r2SCAN+U predicts that PbCuPdF₆ in C2 has a magnetic polarization J of 0.082 T. HSE06 gives Hg₂IrBr₈ in C2/m a calculated min. direct gap of 0.93 eV. r2SCAN predicts that Na₂BeGeSe₃S in P1 has a me* of 1.76 mₑ. r2SCAN gives MoCoB₂(001) surface in Pnma a surface energy γ of 2.49 J m⁻².